Computed values

Task: estimate the r2SCAN result for Ca$_2$Pt$_2$Si (C2/c).
Answer: mass per unit volume 8.01 g cm⁻³, E$_{compound}$ − E$_{competing}$ phases -23 meV/atom, E$_{coh}$ per atom 5.12 eV atom⁻¹ and DOS(E$_F$) 0.42 per eV per atom

Experimentally, unstrained MgO (Fm-3m) has a band gap of 8.0 eV (probably optical gap).
Q: What does r2SCAN+rVV10 give for magnesium monoxide (Fm-3m) ([001]–[110] shear strain: +2.25%)?
A: The calculated E$_{gap}$ is 5.65 eV.